Mn1 Pt3 Se8 (C2/m)
functional: optB88-vdW
mean density of states in a window of roughly ±0.4 eV centred on E_F: 0.332 states/eV per atom
spin polarization ratio near the Fermi energy: -12.00 %
largest local spin magnetic moment μ_spin: 3.224 μB